[r2SCAN] sillimanite (Al2SiO5) in Pnma, No. 62: ΔEf = -3.2 eV per atom [experimental value: formation enthalpy -619.8 kcal/mol (sillimanite, 298 K)]
[HSE06] V2GaC in P63/mmc, No. 194, uniaxial strain ε = +1% along [1-100]: mean density of states in a window of roughly ±0.2 eV centred on EF = 0.433 states/eV per atom